Simulation summary

With r2SCAN, we obtain for CuLi2Au9 [#65] a formation energy of -0.20 eV atom⁻¹.
Calculations on LuInSc2Tl4Se8 [C2/m] with r2SCAN yield a formation energy of -1.26 eV atom⁻¹.